formula; symmetry; method; formation energy from the elements [eV/atom]
PtRh3Ni2; C2/m; r2SCAN; -0.01